Simulation summary

Bi vacancy in Ba2BiInSe5 (Cmc21) was studied in r2SCAN+rVV10 with HSE06 band edges (remark: further charges may be stable), where its zero phonon line (electron capture at charge -2) equals 0.85 eV, its relaxation energy (electron capture at charge -2) equals 0.70 eV, its mean phonon energy (electron capture at charge -2) equals 11 meV, its lower bound on the Huang Rhys factor (electron capture at charge -2) equals 65.1 and its classical barrier to nonradiative capture (electron capture at charge -2) equals 0.01 eV.
Within r2SCAN+rVV10 with HSE06 band edges, a missing H atom (v_H) in C7H14N2O4 (P-1) (2i site at (-0.01, 0.18, 0.97)) is found to have a zero phonon line (electron capture at charge 0) of 3.58 eV, a relaxation energy (electron capture at charge 0) of 1.72 eV, a mean phonon energy (electron capture at charge 0) of 103 meV, a classical barrier to nonradiative capture (electron capture at charge 0) of 0.50 eV, an emission peak if radiative (electron capture at charge 0) of 1.86 eV and an emission width at 300 K (electron capture at charge 0) of 1.01 eV.
A substitutional Ce impurity (Ce_C) in cubic diamond (C) was studied in DD-RSH-CAM, where its zero phonon line (electron capture at charge +1) equals 4.05 eV and its mean phonon energy (electron capture at charge +1) equals 67 meV.
Within r2SCAN with HSE06 band edges, Al incorporated on the Be sublattice (Al_Be) in orthorhombic BeSiN2 (Pna21) (remark: further charges may be stable) is found to have a zero phonon line (hole capture at charge -1) of 5.65 eV, a relaxation energy (hole capture at charge -1) of 1.62 eV, a mean phonon energy (hole capture at charge -1) of 90 meV, a lower bound on the Huang Rhys factor (hole capture at charge -1) of 17.9, a classical barrier to nonradiative capture (hole capture at charge -1) of 2.52 eV and an emission peak if radiative (hole capture at charge -1) of 4.03 eV.
Within r2SCAN with HSE06 band edges, a missing Ge atom (v_Ge) in BaGe2 (Pnma) (4c site (0.42, 0.25, 0.59)) is found to have a zero phonon line (electron capture at charge +1) of 0.63 eV, a relaxation energy (electron capture at charge +1) of 0.16 eV, a mean phonon energy (electron capture at charge +1) of 16 meV, a lower bound on the Huang Rhys factor (electron capture at charge +1) of 10.1, a classical barrier to nonradiative capture (electron capture at charge +1) of 0.34 eV and an emission peak if radiative (electron capture at charge +1) of 0.47 eV.
Within r2SCAN with HSE06 band edges, antisite Hf on the Ca sublattice (Hf_Ca) in Ca6HfO8 (Fm-3m) is found to have a zero phonon line (hole capture at charge +1) of 5.03 eV, a relaxation energy (hole capture at charge +1) of 0.78 eV, a mean phonon energy (hole capture at charge +1) of 64 meV, a lower bound on the Huang Rhys factor (hole capture at charge +1) of 12.1, a classical barrier to nonradiative capture (hole capture at charge +1) of 5.79 eV and an emission peak if radiative (hole capture at charge +1) of 4.25 eV.
A missing Mg atom (v_Mg) in benitoite-type KMgP3O9 was studied in r2SCAN with HSE06 band edges (remark: further charges may be stable), where its zero phonon line (electron capture at charge -1) equals 4.13 eV, its relaxation energy (electron capture at charge -1) equals 1.44 eV, its mean phonon energy (electron capture at charge -1) equals 97 meV, its classical barrier to nonradiative capture (electron capture at charge -1) equals 1.25 eV, its emission peak if radiative (electron capture at charge -1) equals 2.69 eV and its emission width at 300 K (electron capture at charge -1) equals 0.90 eV.
Cl incorporated on the O sublattice (Cl_O) in alpha-Li3BO3 (4e Wyckoff site, (x, y, z) = (0.14, 0.17, 0.72)) was studied in r2SCAN with HSE06 band edges, where its zero phonon line (hole capture at charge -1) equals 4.52 eV, its relaxation energy (hole capture at charge -1) equals 1.96 eV, its mean phonon energy (hole capture at charge -1) equals 101 meV, its lower bound on the Huang Rhys factor (hole capture at charge -1) equals 19.4, its classical barrier to nonradiative capture (hole capture at charge -1) equals 0.84 eV and its emission peak if radiative (hole capture at charge -1) equals 2.56 eV.